DFT results

MnCuZn2 [P4/mmm]; LDA; volume of the conventional unit cell (4 atoms): 46.88 Å³; volume per atom: 11.72 Å³
WReS4 [P-6m2]; PBE+D3(BJ); volume of the conventional unit cell: 102.9 Å³; number of atoms in the cell: 6